DFT results

CsCl-type RuTi, sheared by +6.75% between the [001] and [110] axes; PBEsol+DMFT; electronic heat capacity coefficient γ 1.306 mJ/(mol K²)
AmCo2Sr3O8 [P1, no. 1]; r2SCAN+U; energy above hull 69 meV/atom; states at Fermi level 0.03 per eV per atom; unenhanced Sommerfeld coefficient 1.1 mJ/(mol K²); density 6.84 g/cm³; formation energy with spin-orbit coupling -2.457 eV/atom